Calculated properties

compound & space group & method & remark & result \\
\hline
CuTe$_2$I & P2$_1$/c & PBE+D3(BJ) & doubtful: it relaxed to a cell whose proportions differ from the given one's by over 8% & volume of the unit cell 470.0 Å³; number of formula units Z 4; volume per atom 29.38 Å³ \\
Fe$_2$Pd$_3$Pt$_2$Ni & Amm2 & SOGGA & - & volume of the unit cell 213.8 Å³; number of formula units Z 2; volume per atom 13.36 Å³ \\
CdZnSe2 & P3m1 & LDA & - & volume of the unit cell 98.26 Å³; number of formula units Z 1 \\
BaCrO$_2$ & P4/mmm & PBE & - & volume of the unit cell 62.56 Å³; number of atoms in the cell 4; volume per atom 15.64 Å³ \\
DyNi2B2 & C2/c & r²SCAN & - & volume of the unit cell (Z = 4) 238.8 Å³ \\
C36 MgNi$_2$ & P6$_3$/mmc & r²SCAN & - & volume of the unit cell (Z = 8) 306.7 Å³; volume per atom 12.78 Å³ \\
KNi2NbO6 & P312 & r2SCAN+rVV10 & - & volume of the unit cell (Z = 1) 139.4 Å³; volume per atom 13.94 Å³ \\
AlGaN2 & P-6m2 & PBE+D3(BJ) & - & volume of the unit cell 60.40 Å³; number of atoms in the cell 4; volume per atom 15.10 Å³ \\